Calculated properties

trigonal TiCo₂P₂ (titanium cobalt phosphide) (P3̄m1, #164), (112̄0) surface, slab thickness = 7.2 Å | LDA (remark: doubtful: it includes the strain energy of another functional's geometry) | E_surf: 2.52 J/m²
Eu2CN2Cl2 (C2/m), (100) surface, 9.4 Å film | HSE06 (remark: doubtful: it includes the strain energy of another functional's geometry) | E_surf: 0.72 J/m²
TiNbMo (I4mm), (103) surface | r²SCAN | E_surf: 2.27 J/m²
Li4BiNb3O12 (R3), (0001) surface | r²SCAN | E_surf: 0.82 J/m²